Formula & Space group & Theory & Cell volume V [Å³] & Number of formula units Z \\
\hline
Ru₂HfSi & Fm3̄m & r²SCAN+rVV10 & 230.4 & 4 \\
GaAl₃Sb₃As & Pmm2 & r2SCAN meta-GGA & 221.2 & 1 \\